First-principles data

According to r²SCAN, Fe1 K1 O6 Ti2 (Immm) has a net moment per formula unit of 0.00 μB. At the MS2 level, Fe1 Ni2 O4 (Fd-3m) shows a net moment per formula unit of 4.00 μB. According to r2SCANh, hexagonal GaN has a net moment per formula unit of 0.00 μB. At the r²SCAN level, Co2 Fe2 In1 (R-3m) shows a net moment per formula unit of 9.10 μB. According to r²SCAN, Ga2 Li1 (Imma) has a net moment per formula unit of 0.00 μB. According to r²SCAN, O8 Sc4 Ti1 (Cm) has a net moment per formula unit of 0.00 μB. At the r²SCAN level, Cs3Na2CuF9 (P-3m1) shows a net moment per formula unit of 2.60 μB. At the r²SCAN level, Cd1 Hg2 Li1 (Cmcm) shows a net moment per formula unit of 0.00 μB. According to PBE0, Ni1 O4 Te1 (P2_1/c) has a net moment per formula unit of 0.00 μB. At the revTPSS level, Ca1 O4 Sr1 V1 (I4mm) (remark: other calculations of this phase find no net moment) shows a net moment per formula unit of 0.85 μB. At the r²SCAN level, Cs2 In2 O16 Te6 (P-1) shows a net moment per formula unit of 0.00 μB. According to r²SCAN, ZrNbTlC (P63mc) has a net moment per formula unit of 0.00 μB.